Computed values

compound  symmetry  functional  heat capacity at constant volume (50 K) [J/(mol K)]  heat capacity at constant volume (100 K) [J/(mol K)]  heat capacity at constant volume (200 K) [J/(mol K)]  heat capacity at constant volume (298 K) [J/(mol K)]  heat capacity at constant volume (600 K) [J/(mol K)]  heat capacity at constant volume (1000 K) [J/(mol K)]
YNi2Al3  P6/mmm  r2SCAN  23.4  72.6  119.4  134.4  145.8  148.2